Within r2SCAN+rVV10, Tl2Ag2HfTe4 (P42/mcm) is found to have a unit cell volume (Z = 2) of 582.3 Å³ and a volume per atom of 32.35 Å³.